Calculated properties

According to PBE+U, SbCrF$_{7}$ (No. 11) has a cell volume V of 251.3 Å³, a number of formula units Z of 2 and a volume per atom of 13.96 Å³.

According to PET-MAD-S 1.6 (machine-learned potential), CdHgTe2 (R-3m) has a cell volume V (hexagonal axes) of 341.3 Å³ and a number of formula units Z of 3.

At the PBE level, anti-rutile Ti$_{2}$N shows a cell volume V (6 atoms) of 74.41 Å³.

At the r2SCAN level, GaCs$_{3}$O$_{3}$ (No. 12) shows a cell volume V of 654.9 Å³ and a number of atoms in the cell of 28.

According to PET-OMat-S (machine-learned potential), Zn$_{2}$Cd$_{3}$MgTe$_{5}$S (No. 8) has a cell volume V (Z = 2) of 764.3 Å³.

According to r2SCAN+U, NiTeO$_{3}$ (No. 148) has a cell volume V (hexagonal axes, Z = 6) of 455.7 Å³ and a volume per atom of 15.19 Å³.

At the r2SCAN level, MoWN$_{4}$ (No. 187) shows a cell volume V of 57.06 Å³ and a number of formula units Z of 1.

According to MACE-MPA-0 (machine-learned potential), ScNi4Pb (Cmmm) has a cell volume V (12 atoms) of 183.2 Å³ and a volume per atom of 15.27 Å³.

According to r2SCAN, K2Li3InO4 (P21/c) has a cell volume V of 534.0 Å³ and a number of formula units Z of 4.

According to SevenNet-l3i5+D3(BJ) (machine-learned potential), corundum-type In$_{2}$O$_{3}$ (No. 167) has a cell volume V (hexagonal axes) of 391.2 Å³ and a number of atoms in the cell of 30.

According to r2SCAN, AlAg2InO4 (P-3m1) has a cell volume V of 102.6 Å³, a number of formula units Z of 1 and a volume per atom of 12.82 Å³.

According to PET-OMAD-S (machine-learned potential), WNb$_{6}$C$_{2}$O$_{5}$ (No. 156) has a cell volume V of 164.8 Å³ and a number of atoms in the cell of 14.

According to r2SCAN, Ni$_{2}$Ca$_{2}$Sr (No. 15) has a cell volume V of 559.0 Å³, a number of formula units Z of 4 and a volume per atom of 27.95 Å³.

According to r2SCAN+U, Fe$_{2}$BaO$_{3}$ (No. 44) has a cell volume V of 163.4 Å³ and a number of formula units Z of 2.

According to r2SCAN, diamond cubic Si (Fd-3m) has a cell volume V (8 atoms) of 161.0 Å³.

According to r2SCAN+rVV10, ZnSeF$_{6}$ (No. 2) has a cell volume V of 892.8 Å³ and a number of formula units Z of 8.

According to PBE, YBa2NbO6 (P4/mmm) has a cell volume V (Z = 1) of 155.6 Å³.

At the LDA level, InHg$_{2}$AgSe$_{4}$ (No. 121) shows a cell volume V of 438.4 Å³, a number of formula units Z of 2 and a volume per atom of 27.40 Å³.

According to LDA, Zn$_{3}$Pd$_{2}$Sc (No. 191) has a cell volume V of 91.24 Å³ and a number of atoms in the cell of 6.

According to PET-OMat-S (machine-learned potential), In$_{2}$ZnSe$_{2}$S$_{2}$ (No. 35) has a cell volume V of 371.4 Å³ and a number of formula units Z of 2.

According to r2SCAN, MoW$_{3}$Si$_{8}$ (No. 65) has a cell volume V of 322.0 Å³, a number of formula units Z of 2 and a volume per atom of 13.42 Å³.

At the r2SCAN level, In$_{3}$YO$_{6}$ (No. 54) shows a cell volume V of 1086 Å³ and a number of atoms in the cell of 80.

At the r2SCAN level, Gd2OS2 (P21/c) shows a cell volume V (Z = 4) of 400.0 Å³.

According to HSE06, Sc$_{3}$Te$_{2}$Se (No. 164) has a cell volume V (Z = 1) of 140.5 Å³.

According to r2SCAN+rVV10, C$_{8}$H$_{8}$O$_{3}$ (No. 9) has a cell volume V of 686.3 Å³ and a number of atoms in the cell of 76.

According to rev-vdW-DF2, Ga2Al3B3N8 (Pm) has a cell volume V (Z = 1) of 144.4 Å³ and a volume per atom of 9.025 Å³.

At the SCAN level, AlSc$_{3}$ (No. 221) shows a cell volume V (Z = 1) of 86.87 Å³ and a volume per atom of 21.72 Å³.

At the r2SCAN level, NiFeMnSi (No. 216) shows a cell volume V of 178.4 Å³, a number of formula units Z of 4 and a volume per atom of 11.15 Å³.

At the PBEsol level, SnZrPb$_{2}$O$_{6}$ (No. 123) shows a cell volume V (10 atoms) of 137.9 Å³.

According to PBEsol, Pd$_{4}$NiCoSi$_{3}$ (No. 38) has a cell volume V (18 atoms) of 233.3 Å³.

According to r2SCAN, GaMg$_{14}$Si (No. 38) has a cell volume V of 683.2 Å³ and a number of atoms in the cell of 32.

According to PBE, NbLiO$_{2}$ (No. 187) has a cell volume V of 165.1 Å³, a number of formula units Z of 4 and a volume per atom of 10.32 Å³.